[r2SCAN+rVV10] terbium chromate(V) (I41/amd, tetragonal) (remark: 4f moments left out): total magnetic moment per atom = 0.17 Bohr magnetons per atom